Simulation summary

[r²SCAN] La2YPt4Ga3 in P-4m2: DOS(EF) = 0.58 per eV per atom
[r²SCAN] LaAu₃Sc₄O₁₂ in Im3̄: frequency of the strongest IR mode = 455 cm⁻¹, band strength A of the most intense IR absorption = 9921 km/mol, total IR intensity = 19066 km/mol, highest polar LO phonon frequency = 651 cm⁻¹
[r2SCAN+rVV10] Na₄Ca₂SnP₄ in Cc: valence-band separation Ev1 − Ev2 = 0.18 eV
[r2SCAN+rVV10 with HSE06 band edges] InGaAs₂(112) [zincblende (110)] with a ZnSe(110) overlayer (remark: not checked against measurements): valence band step from InGaAs₂ to ZnSe = -0.96 eV, conduction band step from InGaAs₂ to ZnSe = 0.82 eV
[GGA-PBEsol] YSc₂Al₂N₅ in C2/m, -1% (001) biaxial strain: V/N = 10.6 Å3/atom
[r2SCAN + spin-orbit coupling] PbO2 in C2/m, holes (remark: The undoped crystal's own electrons and holes change the coefficient by 10 μV/K or more up to 10¹⁹ per cm³ at 300 K, up to 10²⁰ at 600 K and up to 10²¹ at 900 K, and the second set's often at heavier doping and lower temperature too. Those values, of which some even have their sign reversed, hang on the gap, and on giving electrons and holes the same relaxation time. r2SCAN usually makes a gap too narrow. HSE06 gives these bands a gap of 0.77 eV): S (900 K, doping 1e+18 cm⁻³) = -100 μV K⁻¹, S (900 K, doping 1e+19 cm⁻³) = -99 μV K⁻¹, S (900 K, doping 1e+20 cm⁻³) = -58 μV K⁻¹, S (900 K, doping 1e+21 cm⁻³) = 188 μV K⁻¹
[r2SCAN+rVV10] AcAt₃ in P6₃/m, (101̄0) face: surface energy per unit area = 0.17 J m-2
[r²SCAN] LiNbRu₂ in Fm3̄m, (110) face: electron work function = 4.29 eV
[GW (G0W0@HSE06)] Hg₂CdTe₂Se in Cmc2₁: calculated direct band gap = 0.57 eV, Z factor at the valence band edge = 0.73, quasiparticle weight at the conduction band minimum = 0.76
[r2SCAN+rVV10] C₁₂H₂₄B₂F₈GdNa₅O₂₁ in R32: formation energy per atom = -1.43 eV/atom
[PET-MAD-S 1.6 (machine-learned potential)] Ga2Sc3N5 in C2/m (remark: without LO-TO splitting): highest Γ-point phonon frequency = 677 cm⁻¹
[HSE] bixbyite In₂O₃ in Ia3̄, pair made of a Ga-for-In substitution and an Al-for-In substitution (Ga_In–Al_In): binding energy Eb (> 0 is attractive) for Fermi level at the host's own trapped hole's level = -0.02 eV, binding energy Eb (> 0 is attractive) for Fermi energy at mid-gap = -0.14 eV, binding energy Eb (> 0 is attractive) for Fermi energy at the conduction band edge = -0.14 eV, binding energy Eb (> 0 is attractive) for neutral pair from neutral constituents = -0.14 eV
[r²SCAN] SrAg₂InGe in Imm2: bulk elastic modulus = 60 GPa
[r2SCAN+rVV10] SiO₂(100) (I4̄2d) on cubic CdSe(110): shortest nearest-neighbor distance across the interface = 1.83 Å
[r²SCAN] YNi₄ in C2/m: yttrium 4d density of states at the Fermi energy per eV per yttrium atom = 0.34, nickel 3d density of states at the Fermi energy per eV per nickel atom = 0.78
[r²SCAN] HfNiRhAu in Pmmm: shear modulus G = 95.1 GPa, Young's modulus E = 247 GPa, lateral contraction ratio ν = 0.30, ρ = 14.8 g/cm3, bulk modulus (K) = 206 GPa, AU = 0.30
[r²SCAN] Fe4Ni15Zn in P4/mmm: average partial charge on iron by Bader partitioning = 0.52 e, average partial charge on nickel by Bader partitioning = -0.16 e, average partial charge on zinc by Bader partitioning = 0.31 e
[r²SCAN] non-crystalline aluminum-magnesium-oxygen (28.6 at.% Al, 14.3 at.% Mg and 57.1 at.% O), C in an interstitial position (Cᵢ), average over sites (remark: the same calculation in HSE06 failed its lab check; a learned potential made the glass): transition level ε(2+/0) measured from the VBM = 2.41 eV, transition level ε(+/-) measured from the VBM = 2.40 eV, transition level ε(-/3-) measured from the VBM = 3.36 eV, transition level ε(2+/-) measured from the VBM = 2.44 eV, transition level ε(+/2-) measured from the VBM = 2.77 eV
[r²SCAN] Y₂NiPt₃Ga₄ in P4̄m2: V/N = 17.9 Å3/atom
[r²SCAN] geikielite (MgTiO3) in R-3, -3.6% uniaxial strain along [1-100]: static εr = 17.4 [observed: unstrained MgTiO3 (R-3): static permittivity = 17 (ceramic, at 5 GHz)]
[r2SCAN+rVV10] K₂HfSeS₂ in Cmcm: average partial charge on potassium by Bader partitioning = 0.83 e, average partial charge on hafnium by Bader partitioning = 2.11 e, average partial charge on selenium by Bader partitioning = -1.21 e, average partial charge on sulfur by Bader partitioning = -1.28 e
[r²SCAN] MgMn₂Au₄Al in P4/mmm: net magnetization = 0.00 Bohr magnetons per atom
[r2SCAN+rVV10] NaLiSiB₃ in R3̄m: formation energy per atom = -0.17 eV/atom
[r²SCAN] LiPaTa₂O₈ in C2/m: calculated direct band gap = 3.61 eV, calculated Eg (with SOC) = 3.26 eV